Li4BN3H10 (body-centred cubic, I213, 144 atoms per cell, 298 K) | experimental | unit cell volume 1216 Å³